DFT results

wurtzite gallium(III) nitride (space group P63mc), C_Ga–H_i center | HSE06 | binding energy (positive if they attract) (Fermi level at the valence band's top): 1.53 eV | binding energy (positive if they attract) (Fermi level at mid-gap): 1.69 eV | binding energy (positive if they attract) (Fermi level at the conduction band's bottom): 2.93 eV | binding energy (positive if they attract) (between neutral defects): 3.67 eV
zinc-blende gallium(III) arsenide (space group F-43m), Cu_Ga–Mg_Ga center | HSE06 | binding energy (positive if they attract) (Cu_Ga(0) + Mg_Ga(-1) → Cu_Ga–Mg_Ga(-1)): 0.02 eV | binding energy (positive if they attract) (Cu_Ga(-1) + Mg_Ga(-1) → Cu_Ga–Mg_Ga(-2)): -0.14 eV | binding energy (positive if they attract) (Cu_Ga(-2) + Mg_Ga(-1) → Cu_Ga–Mg_Ga(-3)): -0.59 eV
A-type lanthanum(III) oxide, F_O–O_i center | HSE06 (remark: the host may rearrange around F_O–O_i(-3)) | binding energy (positive if they attract) (F_O(-1) + O_i(-2) → F_O–O_i(-3)): 1.07 eV
HfSiO4 (space group I41/amd), Si on Hf's site next to interstitial H | HSE06 (remark: some electrons of Si_Hf–H_i(-3) may be the host's own) | binding energy (positive if they attract) (Si_Hf(-2) + H_i(-1) → Si_Hf–H_i(-3)): -0.16 eV
diamond cubic Si (space group Fd-3m), C on Si's site next to interstitial Cu | HSE06 (remark: the host may rearrange around C_Si–Cu_i(-1)) | binding energy (positive if they attract) (C_Si(0) + Cu_i(0) + e⁻ → C_Si–Cu_i(-1)): 0.23 eV
monoclinic ZrO2 (space group P21/c), Ga on Zr's site next to Mg on Zr's site | HSE06 | binding energy (positive if they attract) (Fermi level at mid-gap): -0.16 eV | binding energy (positive if they attract) (Fermi level at the conduction band's bottom): -0.16 eV
zinc-blende SiGe, P_Ge–Va_Ge center, an ordered alloy | r²SCAN (remark: P_Ge–v_Ge(+1) can rearrange into a lower defect; P_Ge–v_Ge can rearrange into a lower defect; v_Ge(0) can rearrange into a lower defect) | binding energy (positive if they attract) (P_Ge(+1) + v_Ge(0) → P_Ge–v_Ge(+1)): 0.17 eV
ZB indium(III) phosphide, O_P–Va_In center | HSE06 (remark: O_P–v_In can rearrange into a lower defect; v_In can rearrange into a lower defect) | binding energy (positive if they attract) (Fermi level at mid-gap): 1.78 eV | binding energy (positive if they attract) (Fermi level at the conduction band's bottom): 1.84 eV
monoclinic hafnium dioxide (space group P21/c), Al_Hf–Va_O center | r²SCAN | binding energy (positive if they attract) (Al_Hf(0) + v_O(+2) → Al_Hf–v_O(+2)): 0.89 eV | binding energy (positive if they attract) (Al_Hf(-1) + v_O(+2) → Al_Hf–v_O(+1)): 1.21 eV | binding energy (positive if they attract) (Al_Hf(-1) + v_O(+1) → Al_Hf–v_O(0)): 0.58 eV | binding energy (positive if they attract) (Al_Hf(-1) + v_O(0) → Al_Hf–v_O(-1)): 0.05 eV | binding energy (positive if they attract) (Al_Hf(-1) + v_O(-1) → Al_Hf–v_O(-2)): -0.22 eV
α-Al2O3 (space group R-3c), La on Al's site next to Zn on Al's site | HSE06 | binding energy (positive if they attract) (La_Al(+1) + Zn_Al(0) → La_Al–Zn_Al(+1)): 0.66 eV | binding energy (positive if they attract) (La_Al(0) + Zn_Al(0) → La_Al–Zn_Al(0)): 0.75 eV | binding energy (positive if they attract) (La_Al(0) + Zn_Al(-1) → La_Al–Zn_Al(-1)): 0.11 eV
HfZrO4 (space group Pc), Sc on Hf's site next to Sr on Hf's site, an ordered alloy | r²SCAN (remark: the host may rearrange around Sc_Hf–Sr_Hf(+2); the host may rearrange around Sr_Hf(+2)) | binding energy (positive if they attract) (Sc_Hf(0) + Sr_Hf(+2) → Sc_Hf–Sr_Hf(+2)): 0.45 eV
InGaZnO4 (IGZO) (space group P2/m), Hf_In–Mg_Zn center, an ordered alloy | PBE0 | binding energy (positive if they attract) (Hf_In(+1) + Mg_Zn(0) → Hf_In–Mg_Zn(+1)): 0.06 eV
wurtzite aluminum nitride, B_Al–Ga_Al center | r²SCAN | binding energy (positive if they attract) (B_Al(+1) + Ga_Al(0) → B_Al–Ga_Al(+1)): 0.09 eV | binding energy (positive if they attract) (B_Al(0) + Ga_Al(0) → B_Al–Ga_Al(0)): 0.08 eV
rhombohedral lanthanum aluminum oxide (space group R-3c), Va_O–Va_O center | HSE06 | binding energy (positive if they attract) (between neutral defects): 0.30 eV
alpha-quartz SiO2 (space group P3221), C on O's site next to C on O's site | r²SCAN (remark: the host may rearrange around C_O–C_O(+2)) | binding energy (positive if they attract) (C_O(0) + C_O(+2) → C_O–C_O(+2)): 4.95 eV
2H-tungsten diselenide, Ta_W–H_i center | r²SCAN | binding energy (positive if they attract) (Ta_W(-1) + H_i(+1) → Ta_W–H_i(0)): 0.67 eV
4H-silicon carbide, Cl_C–Ga_Si center | r²SCAN | binding energy (positive if they attract) (Cl_C(+3) + Ga_Si(-1) → Cl_C–Ga_Si(+2)): 2.07 eV | binding energy (positive if they attract) (Cl_C(+2) + Ga_Si(-1) → Cl_C–Ga_Si(+1)): 1.68 eV | binding energy (positive if they attract) (Cl_C(+1) + Ga_Si(-1) → Cl_C–Ga_Si(0)): 1.36 eV | binding energy (positive if they attract) (Cl_C(0) + Ga_Si(-1) → Cl_C–Ga_Si(-1)): 0.89 eV | binding energy (positive if they attract) (Cl_C(-1) + Ga_Si(-1) → Cl_C–Ga_Si(-2)): 0.59 eV
zinc-blende GaP (space group F-43m), O on P's site next to S on P's site | HSE06 | binding energy (positive if they attract) (Fermi level at the valence band's top): -0.20 eV
α-stannous oxide (space group P4/nmm), Ga_Sn–Na_Sn center | r²SCAN | binding energy (positive if they attract) (Ga_Sn(-1) + Na_Sn(-1) → Ga_Sn–Na_Sn(-2)): -0.09 eV
wurtzite ZnO (space group P63mc), Mg on Zn's site next to N on O's site | r²SCAN | binding energy (positive if they attract) (Mg_Zn(0) + N_O(0) → Mg_Zn–N_O(0)): -0.27 eV | binding energy (positive if they attract) (Mg_Zn(0) + N_O(-1) → Mg_Zn–N_O(-1)): -0.35 eV
beta-gallia, S_O–O_i center | HSE06 | binding energy (positive if they attract) (Fermi level at the conduction band's bottom): -0.19 eV | binding energy (positive if they attract) (between neutral defects): 1.45 eV
β-silicon nitride, C_N–H_i center | PBE0 | binding energy (positive if they attract) (C_N(+1) + H_i(+1) → C_N–H_i(+2)): -0.84 eV | binding energy (positive if they attract) (C_N(-1) + H_i(+1) → C_N–H_i(0)): 2.20 eV | binding energy (positive if they attract) (C_N(-1) + H_i(-1) → C_N–H_i(-2)): -0.35 eV